DFT results

| formula | symmetry | theory | result |
|---|---|---|---|
| cubic Fe2W | Fd-3m | SevenNet-l3i5 (machine-learned potential) | unit cell volume (Z = 8) 294.9 Å³ |
| Ba2CdWO6 | C2/m | HSE | unit cell volume (20 atoms) 291.0 Å³ |
| orthorhombic niobium oxynitride | Pca21 | r²SCAN | cell volume V (Z = 4) 125.8 Å³ |
| cubic AlAgPdHf | F-43m | LAK | unit-cell volume 282.3 Å³; number of formula units Z 4; volume per atom 17.64 Å³ |